1. RuNb₄ (R3̄m, #166): MS-PBEl (remark: doubtful: it includes the strain energy of another functional's geometry) formation enthalpy -0.20 eV/atom
2. FeGe₃ (P1̄, #2): DFT (r2SCAN) resistivity–mean free path product along the worst axis 77.3 ×10⁻¹⁶ Ω m²
3. Cd2Cu2PAs (P-6m2): DFT (LDA) DOS within ~0.2 eV of EF 0.270 states/eV per atom
4. InGa6As6Sb (R3m), at 8 GPa: DFT (r2SCAN) cell volume per atom 22.1 Å3/atom
5. Nb₃F₈ (P3̄m1, #164): hybrid DFT (HSE06) computed direct band gap 1.96 eV
6. ThTe2 (P-3m1), temperature: 300, mass of: Th, mass: 100.0: Boltzmann equation in PET-MAD, on a structure that the potential relaxed and DFT didn't, with Th's mass set to 100 off-diagonal share of the phonon thermal conductivity at 300 K (BTE, machine-learned force field, mass of one atomic species changed) 0.23 %, four-phonon scattering fraction for heat-carrying phonons at 300 K (BTE, MLIP, one element's mass changed) 10.8 %, κ-weighted median phonon MFP at 300 K with mass substitution on one element (Boltzmann transport, ML force field) 58.9 nm, κ_lat(300 K) along the a axis from the BTE with MLIP force constants and mass substitution on one element 10.59 W/m·K, MLIP-based phonon thermal conductivity in the b direction at 300 K from Boltzmann transport theory with one element's mass artificially altered 10.59 W/m·K, c-axis lattice thermal conductivity κl at T = 300 K from Boltzmann transport with a machine-learning force field (MLFF) and a modified mass for one atomic species 0.56 W/m·K
7. HfS2 (P42/nmc): hybrid DFT (HSE06) volumetric mass density 6.614 g/cm3, mean nearest-neighbour distance 2.526 Å, unit-cell edge length a 4.367 Å, c 6.387 Å, avg. NN distance at the S site (2 neighbors) 2.526 Å [lab value: HfS2 (hexagonal, P-3m1): density = 6.03 g/cm³ (theoretical density)]
8. NiNb₄P (P4/mcc, #124): DFT (r2SCAN) superconducting transition temperature for μ* = 0.10 3.2 K, superconducting transition temperature for μ* = 0.16 1.1 K